DFT results

compound, space group, case, method, remark, result
TaBi2NaO6, #146, -, DFT (PBEsol), -, lowest optical-branch frequency at the BZ center (negative for an imaginary mode) 83.06 cm-1; mean high-frequency relative permittivity 5.596; directionally averaged long-wavelength refractive index 2.366; n_e − n_o -0.118
MnSbO4, #65, -, r²SCAN+U, -, O 2p orbital occupancy per atom 5.1; occupied O 2p band center relative to the valence band maximum -3.27 eV
BaGe2P2, #105, p-type conduction, r²SCAN+SOC, "The undoped crystal's own electrons and holes change the coefficient by 10 μV/K or more up to 10¹⁸ per cm³ at 900 K, and the second set's often at heavier doping and lower temperature too. Those values hang on the gap, and on giving electrons and holes the same relaxation time. r2SCAN usually makes a gap too narrow. HSE06 gives these bands a gap of 1.25 eV", peak relaxation-time-normalized power factor at 300 K with S at least 100 μV K⁻¹ in absolute value 2.3 ×10¹⁰ W/(m K² s); peak relaxation-time-normalized power factor at 600 K with S at least 100 μV K⁻¹ in absolute value 6.5 ×10¹⁰ W/(m K² s); peak relaxation-time-normalized power factor at 900 K with S at least 100 μV K⁻¹ in absolute value 16 ×10¹⁰ W/(m K² s)
Pt6Sr2BSb, #166, -, r2SCAN meta-GGA, -, average QTAIM charge of Sr 1.44 e; average QTAIM charge of Pt -0.61 e; average QTAIM charge of B 0.33 e; average QTAIM charge of Sb 0.46 e
PtRhCa6, #38, -, r²SCAN+rVV10, -, average QTAIM charge of Ca 1.02 e; average QTAIM charge of Rh -3.14 e; average QTAIM charge of Pt -3.00 e
IrFe8Nb3, #160, -, r2SCAN meta-GGA, -, ħω_p 2.28 eV; root mean square (RMS) electron velocity on the Fermi surface 1.69 ×10⁵ m/s; product of resistivity and mean free path 17.8 ×10⁻¹⁶ Ω m²; lowest free-carrier plasma energy 2.13 eV; highest plasma frequency ω_p in any direction 2.35 eV; ρ × λ (best axis) 16.7 ×10⁻¹⁶ Ω m²
kesterite SnBeCu2Se4, -, p-type conduction, HSE06+SOC, -, Seebeck coefficient at 600 K and a carrier concentration of 1e+18 cm⁻³ 631 μV/K; Seebeck coefficient at 600 K and a carrier concentration of 1e+19 cm⁻³ 434 μV/K; Seebeck coefficient at 600 K and a carrier concentration of 1e+20 cm⁻³ 247 μV/K; Seebeck coefficient at 600 K and a carrier concentration of 1e+21 cm⁻³ 109 μV/K
Pd5P, #12, at the lattice parameters of Pd5As, r2SCAN meta-GGA, -, electronic DOS in a window of about ±0.4 eV centered on the Fermi energy 0.573 states/eV per atom
PbAgF6, #2, at the lattice parameters of AgSnF6, HSE06 hybrid DFT, -, lowest optical-branch frequency at the BZ center (negative for an imaginary mode) 62.47 cm-1
NiCo2Ti3Si3, #156, -, BEEF-vdW, -, formation energy -0.42 eV/atom
Ba3Pt2Bi7, P2/m, -, r²SCAN+rVV10, -, N(E_F) with SOC 0.44 per eV per atom
Pb4La2O7, P-1, -, r²SCAN+rVV10, -, layer exfoliation energy 20.3 meV Å⁻²; exfoliation energy 41 meV per atom; ionization potential of the 2D sheet 5.03 eV; χ (monolayer) 2.00 eV